Calculated properties

Crystal, Space group, Method, Remark, Result
rhombohedral Pd₃Co₂Fe₂, "R3m, #160", DFT-HSE06, doubtful: it includes the strain energy of another functional's geometry, heat of formation -0.17 eV per atom
orthorhombic GaAu₄Hf, "Cmmm, #65", DFT-r2SCAN, -, real part ε_1 of the complex permittivity for 633 nm light 6.6; ε_2 at 633 nm 20
orthorhombic SiSe, "Cmc2₁, #36", r²SCAN + SOC, "The undoped crystal's own electrons and holes change the coefficient by 10 μV/K or more up to 10¹⁸ per cm³ at 600 K and up to 10¹⁹ at 900 K, and the second set's often at heavier doping and lower temperature too. Those values, of which some even have their sign reversed, hang on the gap, and on giving electrons and holes the same relaxation time. r2SCAN usually makes a gap too narrow. HSE06 gives these bands a gap of 1.01 eV", intrinsic c-axis conductivity normalised by the relaxation time τ at room temperature 2.9e-05 ×10¹⁸ per Ω m s; intrinsic c-axis conductivity normalised by the relaxation time τ at 600 K 0.033 ×10¹⁸ per Ω m s; intrinsic c-axis conductivity normalised by the relaxation time τ at 900 K 0.45 ×10¹⁸ per Ω m s
cubic Fe₂Mg₇O₉, "Fm3̄m, #225", r²SCAN+U, the magnetic order is undecided, max. atomic moment 3.47 μB; net magnetization 0.54 T; magnetic energy difference ΔE = E_other − E_FM (lowest-energy other order) -1 meV per magnetic atom